TlSnCl3 (space group Cc) / r2SCAN+rVV10 / cell volume V (20 atoms): 593.6 Å³ / volume per atom: 29.68 Å³
monoclinic Fe2Sb2O7 (space group #12) / r²SCAN (remark: not the ground state) / cell volume V (22 atoms): 308.0 Å³
cubic ZrZn6 (space group #225) / GGA-PBEsol / cell volume V: 497.5 Å³ / number of formula units Z: 4
stannite Cu2CdSnS4 (space group I-42m) / GGA-PBE / cell volume V (Z = 2): 349.6 Å³
NaTaN2 (space group P2/c) / r²SCAN / cell volume V (Z = 2): 95.52 Å³
cubic ZnNi2S4 (space group #227) / r²SCAN / cell volume V (Z = 8): 921.8 Å³
cubic ScSn3Ge4 (space group #221) / GGA-PBE / cell volume V: 190.7 Å³ / number of atoms in the cell: 8
trigonal HfTaSSe3 (space group #156) / PBE+D3(BJ) / cell volume V (Z = 2): 262.9 Å³